First-principles data

barium holmium tantalate (Ba<sub>2</sub>HoTaO<sub>6</sub>) (space group I4/m), 300 K / r2SCAN / κ<sub>L</sub> along a 2.3 W m-1 K-1 / κ<sub>ph</sub> ∥ b 2.3 W m-1 K-1 / lattice thermal conductivity κ<sub>l</sub> in the c direction 2.4 W m-1 K-1
MnFeGaO4 (space group Imma), at 600 K / r2SCAN+U / lattice component of thermal conductivity (κ<sub>l</sub>) 7.2 W m-1 K-1 / phonon thermal conductivity of the isotopically pure crystal 7.2 W m-1 K-1 / lattice thermal conductivity at a grain size of 100 nm 4.6 W m-1 K-1 / lattice heat diffusivity 2.0 mm²/s / C<sub>V</sub> per unit volume 3.53 MJ/(m³ K) / anharmonic phonon linewidth as a percentage of phonon frequency (weighted by heat capacity) 4.7
Ba<sub>3</sub>FeRhO<sub>6</sub> (space group R-3c), 300 K / r2SCAN+U / lattice component of thermal conductivity (κ<sub>l</sub>) 4.9 W m-1 K-1 / phonon thermal conductivity of the isotopically pure crystal 4.9 W m-1 K-1 / lattice thermal conductivity at a grain size of 100 nm 3.6 W m-1 K-1 / lattice heat diffusivity 2.1 mm²/s / C<sub>V</sub> per unit volume 2.32 MJ/(m³ K) / anharmonic phonon linewidth as a percentage of phonon frequency (weighted by heat capacity) 2.4
Cu<sub>2</sub>HgGeTe<sub>2</sub>Se<sub>2</sub> (space group C2), 300 K / r2SCAN+rVV10 / lattice component of thermal conductivity (κ<sub>l</sub>) 1.8 W m-1 K-1 / phonon thermal conductivity of the isotopically pure crystal 1.8 W m-1 K-1 / lattice thermal conductivity at a grain size of 100 nm 1.1 W m-1 K-1 / lattice heat diffusivity 1.1 mm²/s / C<sub>V</sub> per unit volume 1.57 MJ/(m³ K) / anharmonic phonon linewidth as a percentage of phonon frequency (weighted by heat capacity) 3.0
double perovskite Sr<sub>2</sub>TmRuO<sub>6</sub>, 300 K / r2SCAN / lattice component of thermal conductivity (κ<sub>l</sub>) 3.4 W m-1 K-1 / phonon thermal conductivity of the isotopically pure crystal 3.4 W m-1 K-1 / lattice thermal conductivity at a grain size of 100 nm 2.6 W m-1 K-1 / lattice heat diffusivity 1.3 mm²/s / C<sub>V</sub> per unit volume 2.51 MJ/(m³ K) / anharmonic phonon linewidth as a percentage of phonon frequency (weighted by heat capacity) 2.7
ZnWN<sub>2</sub> (space group P6<sub>3</sub>mc), 300 K / r2SCAN / lattice component of thermal conductivity (κ<sub>l</sub>) 26 W m-1 K-1 / phonon thermal conductivity of the isotopically pure crystal 27 W m-1 K-1 / lattice thermal conductivity at a grain size of 100 nm 16 W m-1 K-1 / lattice heat diffusivity 9.0 mm²/s / C<sub>V</sub> per unit volume 2.86 MJ/(m³ K) / anharmonic phonon linewidth as a percentage of phonon frequency (weighted by heat capacity) 1.2
iron(II) oxide (FeO) (space group C2/c), 600 K / r2SCAN+U / κ<sub>L</sub> along a 4.5 W m-1 K-1 / κ<sub>ph</sub> ∥ b 5.0 W m-1 K-1 / lattice thermal conductivity κ<sub>l</sub> in the c direction 4.0 W m-1 K-1
SrSi(BO3)2 (space group R-3), at 300 K / r2SCAN / κ<sub>L</sub> along a 14 W m-1 K-1 / κ<sub>ph</sub> ∥ b 14 W m-1 K-1 / lattice thermal conductivity κ<sub>l</sub> in the c direction 6.5 W m-1 K-1
PdSiSe<sub>3</sub> (space group C2/m), 300 K / r2SCAN+rVV10 / κ<sub>L</sub> along a 1.1 W m-1 K-1 / κ<sub>ph</sub> ∥ b 24 W m-1 K-1 / lattice thermal conductivity κ<sub>l</sub> in the c direction 1.3 W m-1 K-1
Mn2GaCr3Se8 (space group R-3m), at 600 K / r2SCAN / κ<sub>L</sub> along a 3.5 W m-1 K-1 / κ<sub>ph</sub> ∥ b 3.5 W m-1 K-1 / lattice thermal conductivity κ<sub>l</sub> in the c direction 3.1 W m-1 K-1
Tl<sub>3</sub>Sc<sub>3</sub>PaS<sub>8</sub> (space group R-3m), 300 K / r2SCAN+rVV10 / lattice component of thermal conductivity (κ<sub>l</sub>) 1.3 W m-1 K-1 / phonon thermal conductivity of the isotopically pure crystal 1.3 W m-1 K-1 / lattice thermal conductivity at a grain size of 100 nm 1.1 W m-1 K-1 / lattice heat diffusivity 0.81 mm²/s / C<sub>V</sub> per unit volume 1.54 MJ/(m³ K) / anharmonic phonon linewidth as a percentage of phonon frequency (weighted by heat capacity) 2.2
Ca<sub>4</sub>TiN<sub>4</sub> (space group P-1), 600 K / r2SCAN / κ<sub>L</sub> along a 2.8 W m-1 K-1 / κ<sub>ph</sub> ∥ b 2.5 W m-1 K-1 / lattice thermal conductivity κ<sub>l</sub> in the c direction 2.5 W m-1 K-1
BaCoTeO<sub>6</sub> (space group C2), 600 K / r2SCAN+U / κ<sub>L</sub> along a 3.8 W m-1 K-1 / κ<sub>ph</sub> ∥ b 3.2 W m-1 K-1 / lattice thermal conductivity κ<sub>l</sub> in the c direction 2.1 W m-1 K-1
scandium vanadate (ScVO<sub>4</sub>) (space group P2/c), 300 K / r2SCAN / lattice component of thermal conductivity (κ<sub>l</sub>) 3.2 W m-1 K-1 / phonon thermal conductivity of the isotopically pure crystal 3.2 W m-1 K-1 / lattice thermal conductivity at a grain size of 100 nm 3.0 W m-1 K-1 / lattice heat diffusivity 1.1 mm²/s / C<sub>V</sub> per unit volume 2.96 MJ/(m³ K) / anharmonic phonon linewidth as a percentage of phonon frequency (weighted by heat capacity) 4.8
MgIn<sub>2</sub>TiO<sub>6</sub> (space group R3), 600 K / r2SCAN / κ<sub>L</sub> along a 4.0 W m-1 K-1 / κ<sub>ph</sub> ∥ b 4.0 W m-1 K-1 / lattice thermal conductivity κ<sub>l</sub> in the c direction 3.8 W m-1 K-1
LiYF4 (space group I41/a), at 600 K / r2SCAN / lattice component of thermal conductivity (κ<sub>l</sub>) 2.9 W m-1 K-1 / phonon thermal conductivity of the isotopically pure crystal 3.0 W m-1 K-1 / lattice thermal conductivity at a grain size of 100 nm 2.5 W m-1 K-1 / lattice heat diffusivity 0.89 mm²/s / C<sub>V</sub> per unit volume 3.32 MJ/(m³ K) / anharmonic phonon linewidth as a percentage of phonon frequency (weighted by heat capacity) 5.2
Ba2PrSbO6 (space group R-3), at 300 K / r2SCAN / κ<sub>L</sub> along a 1.3 W m-1 K-1 / κ<sub>ph</sub> ∥ b 1.3 W m-1 K-1 / lattice thermal conductivity κ<sub>l</sub> in the c direction 1.3 W m-1 K-1
MnCrO<sub>3</sub> (space group P-1), 300 K / r2SCAN+U / lattice component of thermal conductivity (κ<sub>l</sub>) 24 W m-1 K-1 / phonon thermal conductivity of the isotopically pure crystal 24 W m-1 K-1 / lattice thermal conductivity at a grain size of 100 nm 13 W m-1 K-1 / lattice heat diffusivity 7.8 mm²/s / C<sub>V</sub> per unit volume 3.05 MJ/(m³ K) / anharmonic phonon linewidth as a percentage of phonon frequency (weighted by heat capacity) 0.83
In2AsP (space group P-4m2), at 600 K / r2SCAN+rVV10 / lattice component of thermal conductivity (κ<sub>l</sub>) 14 W m-1 K-1 / phonon thermal conductivity of the isotopically pure crystal 14 W m-1 K-1 / lattice thermal conductivity at a grain size of 100 nm 4.8 W m-1 K-1 / lattice heat diffusivity 9.2 mm²/s / C<sub>V</sub> per unit volume 1.52 MJ/(m³ K) / anharmonic phonon linewidth as a percentage of phonon frequency (weighted by heat capacity) 2.0
Sr2HoRuO6 (space group P21/c), at 300 K / r2SCAN / lattice component of thermal conductivity (κ<sub>l</sub>) 3.3 W m-1 K-1 / phonon thermal conductivity of the isotopically pure crystal 3.3 W m-1 K-1 / lattice thermal conductivity at a grain size of 100 nm 2.5 W m-1 K-1 / lattice heat diffusivity 1.3 mm²/s / C<sub>V</sub> per unit volume 2.49 MJ/(m³ K) / anharmonic phonon linewidth as a percentage of phonon frequency (weighted by heat capacity) 2.7
Ca<sub>3</sub>V<sub>2</sub>O<sub>3</sub>S<sub>4</sub> (space group P6<sub>3</sub>), 300 K / r2SCAN / κ<sub>L</sub> along a 1.2 W m-1 K-1 / κ<sub>ph</sub> ∥ b 1.2 W m-1 K-1 / lattice thermal conductivity κ<sub>l</sub> in the c direction 2.1 W m-1 K-1
SrMgH4 (space group Cmc21), at 300 K / r2SCAN / κ<sub>L</sub> along a 5.2 W m-1 K-1 / κ<sub>ph</sub> ∥ b 2.2 W m-1 K-1 / lattice thermal conductivity κ<sub>l</sub> in the c direction 3.0 W m-1 K-1
MgNi2O3 (space group Immm), at 600 K / r2SCAN+U / lattice component of thermal conductivity (κ<sub>l</sub>) 15 W m-1 K-1 / phonon thermal conductivity of the isotopically pure crystal 15 W m-1 K-1 / lattice thermal conductivity at a grain size of 100 nm 7.9 W m-1 K-1 / lattice heat diffusivity 3.5 mm²/s / C<sub>V</sub> per unit volume 4.23 MJ/(m³ K) / anharmonic phonon linewidth as a percentage of phonon frequency (weighted by heat capacity) 2.9
BiCoO(AsO<sub>4</sub>) (space group P-1), 300 K / r2SCAN+U / κ<sub>L</sub> along a 3.6 W m-1 K-1 / κ<sub>ph</sub> ∥ b 2.8 W m-1 K-1 / lattice thermal conductivity κ<sub>l</sub> in the c direction 3.8 W m-1 K-1
La<sub>6</sub>MnSn<sub>2</sub>S<sub>14</sub> (space group P3), 300 K / r2SCAN / lattice component of thermal conductivity (κ<sub>l</sub>) 1.3 W m-1 K-1 / phonon thermal conductivity of the isotopically pure crystal 1.3 W m-1 K-1 / lattice thermal conductivity at a grain size of 100 nm 0.95 W m-1 K-1 / lattice heat diffusivity 0.86 mm²/s / C<sub>V</sub> per unit volume 1.57 MJ/(m³ K) / anharmonic phonon linewidth as a percentage of phonon frequency (weighted by heat capacity) 3.0
Ba<sub>4</sub>Hf<sub>3</sub>TiO<sub>12</sub> (space group Amm2), 600 K / r2SCAN / lattice component of thermal conductivity (κ<sub>l</sub>) 3.1 W m-1 K-1 / phonon thermal conductivity of the isotopically pure crystal 3.1 W m-1 K-1 / lattice thermal conductivity at a grain size of 100 nm 2.7 W m-1 K-1 / lattice heat diffusivity 1.1 mm²/s / C<sub>V</sub> per unit volume 2.75 MJ/(m³ K) / anharmonic phonon linewidth as a percentage of phonon frequency (weighted by heat capacity) 4.6
ZnNi2IrO6 (space group R3), at 600 K / r2SCAN+U / lattice component of thermal conductivity (κ<sub>l</sub>) 3.4 W m-1 K-1 / phonon thermal conductivity of the isotopically pure crystal 3.4 W m-1 K-1 / lattice thermal conductivity at a grain size of 100 nm 2.6 W m-1 K-1 / lattice heat diffusivity 0.89 mm²/s / C<sub>V</sub> per unit volume 3.77 MJ/(m³ K) / anharmonic phonon linewidth as a percentage of phonon frequency (weighted by heat capacity) 4.0
BaMgSe<sub>2</sub> (space group Pnma), 300 K / r2SCAN+rVV10 / lattice component of thermal conductivity (κ<sub>l</sub>) 1.3 W m-1 K-1 / phonon thermal conductivity of the isotopically pure crystal 1.3 W m-1 K-1 / lattice thermal conductivity at a grain size of 100 nm 1.1 W m-1 K-1 / lattice heat diffusivity 0.91 mm²/s / C<sub>V</sub> per unit volume 1.41 MJ/(m³ K) / anharmonic phonon linewidth as a percentage of phonon frequency (weighted by heat capacity) 4.0
La<sub>3</sub>ONS<sub>2</sub> (space group C2/m), 300 K / r2SCAN / lattice component of thermal conductivity (κ<sub>l</sub>) 4.9 W m-1 K-1 / phonon thermal conductivity of the isotopically pure crystal 4.9 W m-1 K-1 / lattice thermal conductivity at a grain size of 100 nm 3.2 W m-1 K-1 / lattice heat diffusivity 3.1 mm²/s / C<sub>V</sub> per unit volume 1.60 MJ/(m³ K) / anharmonic phonon linewidth as a percentage of phonon frequency (weighted by heat capacity) 1.6
O'3-NaNiO2 (space group C2/m), at 600 K / r2SCAN+U / lattice component of thermal conductivity (κ<sub>l</sub>) 7.9 W m-1 K-1 / phonon thermal conductivity of the isotopically pure crystal 7.9 W m-1 K-1 / lattice thermal conductivity at a grain size of 100 nm 6.8 W m-1 K-1 / lattice heat diffusivity 2.0 mm²/s / C<sub>V</sub> per unit volume 3.93 MJ/(m³ K) / anharmonic phonon linewidth as a percentage of phonon frequency (weighted by heat capacity) 3.7
Cr<sub>2</sub>Al (space group I4/mmm), 600 K / r2SCAN (remark: metallic, and in good metals electrons carry most of the heat; the lattice part leaves out scattering by electrons, so may be too high) / lattice component of thermal conductivity (κ<sub>l</sub>) 26 W m-1 K-1 / phonon thermal conductivity of the isotopically pure crystal 28 W m-1 K-1 / lattice thermal conductivity at a grain size of 100 nm 19 W m-1 K-1 / lattice heat diffusivity 8.7 mm²/s / C<sub>V</sub> per unit volume 3.00 MJ/(m³ K) / anharmonic phonon linewidth as a percentage of phonon frequency (weighted by heat capacity) 0.45
strontium gallium tantalate (Sr<sub>2</sub>GaTaO<sub>6</sub>) (space group C2/m), 300 K / r2SCAN / lattice component of thermal conductivity (κ<sub>l</sub>) 4.6 W m-1 K-1 / phonon thermal conductivity of the isotopically pure crystal 4.6 W m-1 K-1 / lattice thermal conductivity at a grain size of 100 nm 4.0 W m-1 K-1 / lattice heat diffusivity 1.7 mm²/s / C<sub>V</sub> per unit volume 2.71 MJ/(m³ K) / anharmonic phonon linewidth as a percentage of phonon frequency (weighted by heat capacity) 3.0